Simulation summary

orthorhombic F₄KRu in No. 63 by r²SCAN -> unit cell volume 380.9 Å³, number of formula units Z 4
tetragonal Ba₄Ga₅LiSe₁₂ in No. 114 by r2SCAN+D3 -> cell volume V (44 atoms) 1209 Å³
tetragonal Ag₂BeGeTe₄ in No. 121 by MACE-MPA-0 (machine-learned potential) -> unit cell volume 473.8 Å³, number of formula units Z 2
monoclinic Al₂InN₅Sc₂ in No. 12 by PBE -> conventional cell volume 213.0 Å³, number of atoms in the cell 20
Mg4ZnS3Se2 in Cm by r²SCAN -> volume of the unit cell 465.4 Å³, number of formula units Z 2, volume per atom 23.27 Å³
monoclinic B₂CaMnO₅ in No. 14 by r2SCAN+U -> unit cell volume 782.6 Å³, number of atoms in the cell 72
Ti3Hg in Pm-3m by PET-OMat-S (machine-learned potential) -> unit cell volume (Z = 1) 70.98 Å³, volume per atom 17.74 Å³
rhombohedral BMgSc in No. 166 by r²SCAN -> cell volume V (hexagonal axes) 301.1 Å³, number of atoms in the cell 18
trigonal HfS₂SnTe₂ in No. 164 by r2SCAN+rVV10 -> volume of the unit cell 158.8 Å³, number of atoms in the cell 6
trigonal BiCaHZn in No. 156 by r²SCAN -> cell volume (Z = 1) 82.86 Å³, volume per atom 20.72 Å³
rhombohedral Se₂TaV in No. 166 by LDA (remark: doubtful) -> cell volume (hexagonal axes) 189.9 Å³, number of atoms in the cell 12
monoclinic PbS₂Zn in No. 8 by PBEsol -> unit cell volume 193.9 Å³, number of formula units Z 2
hexagonal B₂NP in No. 187 by LDA -> cell volume V 47.05 Å³, number of formula units Z 1
Y4HfN4 in I4/m by r²SCAN -> volume of the unit cell 282.8 Å³, number of atoms in the cell 18
La4Co2PdAuC2 in I4/mmm by r²SCAN -> volume of the unit cell 413.0 Å³, number of atoms in the cell 20
orthorhombic C₂N₂Se in No. 64 by MACE-MPA-0+D3(BJ) (machine-learned potential) -> unit cell volume 878.0 Å³, number of atoms in the cell 40